Computed values

Calculations on Ti$_2$ReB$_2$ [No. 127] with DFT (r2SCAN) yield a N(E) within ~0.2 eV of E$_F$ of 0.240 states/eV per atom. With r2SCAN+rVV10, we obtain for Na$_3$Li$_2$I$_3$Br$_2$ [No. 139] a Bader volume averaged over Na sites of 10.2 Å³, a Bader volume averaged over Li sites of 3.9 Å³, a Bader volume averaged over I sites of 57.0 Å³ and a Bader volume averaged over Br sites of 43.4 Å³. With r2SCAN+SOC, we obtain for holes in SrMgGe$_2$O$_6$ [No. 15] (remark: The holes are so heavy that they may hop rather than move in bands, which the calculation assumes) a maximum PF/τ at 300 K of 14 ×10¹⁰ W/(m K² s), a maximum PF/τ at 600 K of 17 ×10¹⁰ W/(m K² s) and a maximum PF/τ at 900 K of 17 ×10¹⁰ W/(m K² s). Calculations on CaV$_3$O$_5$ [No. 11] with r2SCAN+U yield a distance to the convex hull of 16 meV atom⁻¹ and a density of 4.77 g/cm³.